DFT results

compound	symmetry	case	functional	remark	result
La4FeZn3	P4/mmm	-	DFT-r2SCAN	-	log moment slope with log volume 0.54; hydrostatic bulk modulus 46.5 GPa
V4SnC2As	P-6m2, #187	-	DFT-r2SCAN	-	colour CIELAB (L*) 76; colour CIELAB (a*) 0.00; colour CIELAB (b*) 5; colour CIELAB (C*) 5
YBO2Se	Cmc2_1, #36	substitutional beryllium on the boron site	DFT-HSE06	-	transition level above valence band (0/-1) 0.12 eV; transition level below conduction band (0/-1) 3.16 eV
non-crystalline hafnium zirconium yttrium oxynitride (Zr/(Hf+Zr+Y) = 0.35, Y/(Hf+Zr+Y) = 0.21, N/(N+O) = 0.08)	-	-	r2SCAN+rVV10	a learned potential made the glass	harmonic heat capacity (500 K) 0.400 J/(g K); harmonic heat capacity (600 K) 0.413 J/(g K)
Li2TlNbS4	I-42m, #121	-	DFT-r2SCAN	-	electrons per atom (filled shells, Tl 6s) 1.9; band centre from the valence band top (filled shells, Tl 6s) -3.77 eV; electrons per atom (filled shells, Tl 6p) 0.9; electrons per atom (filled shells, Nb 4d) 3.8; electrons per atom (filled shells, S 3p) 4.7; band centre from the valence band top (filled shells, S 3p) -2.07 eV
6H-perovskite Ba3CaRu2O9	-	-	DFT-r2SCAN	-	distance to the next valence band of its spin 0.00 eV
LaFeO2(O2)	P-1, #2	-	r2SCAN+U	has imaginary modes	most imaginary phonon frequency -98 cm-1; highest phonon frequency 850 cm-1
HfNiP2	P4/nmm	-	DFT-r2SCAN	-	quadrupole coupling size (Ni) 12.1 MHz; highest NQR line (Ni) 6.04 MHz